Simulation summary

According to HSE06+SOC, the GaAsP (6.25% P)/AlGaAs (18.75% Al) heterojunction, (001) orientation, at the in-plane lattice constant of GaAs has a conduction band step from GaAs0.9375P0.0625 to Al0.1875Ga0.8125As of 0.099 eV, a valence band step from Al0.1875Ga0.8125As to GaAs0.9375P0.0625 of 0.081 eV, a calculated band gap E_g of GaAs0.9375P0.0625 of 1.354 eV and a calculated band gap E_g of Al0.1875Ga0.8125As of 1.534 eV.
According to PBEsol+DMFT at 600 K with a fixed double counting, La5CoGa2 (Pbam, no. 55) has a share of the density of states projected onto magnetic ions at the poorer gap edge in dynamical mean-field theory (0 if there is no gap or a wide band sets it) of 0.00 %.
According to r2SCAN meta-GGA, CuAg4Zn5 (P4/mmm, no. 123) has a mean Bader charge on copper atoms of -0.19 e, a mean Bader charge on silver atoms of -0.28 e and a mean Bader charge on zinc atoms of 0.26 e.
At the r2SCAN+rVV10 level, germanium diphosphide (GeP2) (Pbam, no. 55) (temperature: 300 K) shows a lattice contribution to the thermal conductivity along a within one grain of size 100 nm of 4.5 W/(m·K), a phonon thermal conductivity in the b direction inside one 100 nm grain of 1.1 W/(m·K) and a c-axis lattice thermal conductivity of a single 100 nm grain of 29 W/(m·K).
At the r2SCAN with HSE06 band edges level, an O-site vacancy in stannic selenite (Sn(SeO3)2) (P2_1/c, no. 14) (4e site (0.28, 0.16, 0.2)) shows a (2+/1+) defect level above the top of the valence band of 1.75 eV, a (2+/1+) defect level below the bottom of the conduction band of 3.20 eV, a (1+/0) defect level above the top of the valence band of 2.09 eV, a (1+/0) defect level below the bottom of the conduction band of 2.86 eV, a (0/1−) defect level above the top of the valence band of 3.83 eV and a (0/1−) defect level below the bottom of the conduction band of 1.12 eV.
According to r2SCAN meta-GGA, Si replacing C (site 8 of 8) in Ta5Ti3C8 (R3m, no. 160) (4.17% Si-doped) has a length of lattice vector a of 3.147 Å, a unit cell dimension c of 61.61 Å, an average bond length at the dopant site (6 nearest neighbors) of 2.421 Å and a ΔV_atom/V_atom of 2.183 %.
According to r2SCAN meta-GGA, Sc4C3 (I-43d, no. 220) (temperature: 300 K) has a median group speed of heat-conducting phonon modes of 3.7 km/s.
At the r2SCAN with HSE06 band edges level, N replacing O in CsSb(PO4)2 (P-3, no. 147) (Wyckoff site 6g, x = 0.06, y = 0.35, z = 0.37, growth conditions minimizing the defect's E_form) shows a defect formation energy E^f for a mid-gap Fermi level of 3.69 eV.